First-principles data

[r2SCAN+rVV10] PdGaF7 (Immm): magnetic moment = 0.00 μB/formula unit
[r2SCAN meta-GGA] Y2ScSn2 (P4/mbm): magnetic moment = 0.35 μB/formula unit
[r2SCAN+U] Ag2Mn2Fe(PO4)3 (C2): total moment μ_tot = 5.0 μB per formula unit
[r2SCAN+rVV10] Mg3CrN4 (I-42m): magnetic moment per formula unit = 0.00 μB
[r2SCAN meta-GGA] CuMnO3 (Cmc21): net magnetic moment = 0.00 μB per formula unit
[DFT (PBEsol)] GdSn3 (Pm-3m) (remark: not the ground state): net moment per formula unit = 6.76 μB
[r2SCAN meta-GGA] Cr2AsP3 (P21): total magnetic moment = 0.00 μB per formula unit
[r2SCAN meta-GGA] BaRhTeO6 (P312): magnetic moment = 0.00 μB per formula unit
[r2SCAN+U] SrFe2O5 (Pm) (remark: the magnetic order is undecided): total spin moment = 0.46 μB per formula unit
[r2SCAN meta-GGA] CaZrSiF2 (P3m1): total magnetic moment = 0.00 μB/formula unit
[DFT (PBEsol)] Sc2Ni9Ga (P4/mmm) (remark: another spin order may be lower): total moment μ_tot = 1.45 μB per formula unit
[r2SCAN meta-GGA] LuYPd2 (Fm-3m): net magnetisation per formula unit = 0.00 μ_B
[r2SCAN+rVV10] PbLaO2Cl (I4mm): net magnetic moment = 0.00 μB per formula unit
[r2SCAN+U] Mg3Fe4V6O24 (P-1): net magnetic moment = 0.00 μB per formula unit
[r2SCAN meta-GGA] NiFe (Pm-3m): total magnetic moment = 3.83 μB/formula unit
[r2SCAN+U+rVV10] TiCl3 (C2/c): magnetic moment = 0.00 μB/formula unit
[r2SCAN meta-GGA] Ra2Pt2H (P-6m2): magnetic moment per formula unit = 0.00 μB
[r2SCAN+rVV10] Ti2Au5As2 (C2/m): total magnetic moment = 0.00 μB/formula unit
[r2SCAN meta-GGA] MnCo5 (P-62m): magnetic moment per formula unit = 12.52 μB
[vdW-DF3-opt2] shandite-type Co3Sn2S2: total spin moment = 1.00 μB per formula unit
[r2SCAN+U+rVV10] Cs2Ni5Al2O6(AsO4)2 (P-1) (remark: the magnetic order is undecided): net magnetic moment = 6.0 μB/formula unit
[r2SCAN meta-GGA] Sr2ZnO2Cl2 (I4/mmm): total magnetic moment = 0.00 μB per formula unit
[r2SCAN+rVV10] K3Au3Bi2 (R-3m): magnetic moment = 0.00 μB per formula unit
[r2SCAN meta-GGA] Na3Mn2CrS6 (C2/m): net moment per formula unit = 0.00 μB
[DFT (PBE)] CaBe2N2 (I4/mcm): total spin moment = 0.00 μB per formula unit
[vdW-DF2] LiLa2RuO6 (P21/c) (remark: other calculations of this phase find no net moment): net magnetic moment = 3.0 μB/formula unit
[DFT (PBEsol)] TiCo2Be (Fm-3m): total magnetic moment = 0.00 μB/formula unit
[DFT (PBE)] Fe2CoNi (P2/m): magnetic moment per formula unit = 7.77 μB
[r2SCAN meta-GGA] CaBAsO5 (P31): total magnetic moment = 0.00 μB per formula unit
[r2SCAN meta-GGA] Mo3CoPt2Ni2 (Pmmm) (remark: another spin order may be lower): total magnetic moment = 2.54 μB per formula unit
[r2SCAN+U] Mg30CdCoO32 (P4/mmm) (remark: the magnetic order is undecided): magnetic moment = 3.00 μB/formula unit
[r2SCAN+U] YBiMn2O6 (R3): total spin moment = 8.0 μB/formula unit